First-principles data

| crystal | space group | theory | result |
|---|---|---|---|
| Mg4VPt5 | No. 123 | r2SCAN | formation energy -0.83 eV per atom |
| Pd8TeS | No. 81 | r²SCAN+SOC | electronic density of states near the Fermi level (within about 0.4 eV) 0.512 states/eV per atom; mixing enthalpy with respect to P-421c Pd4S and P-421c Pd4Te 2.675 meV atom⁻¹ |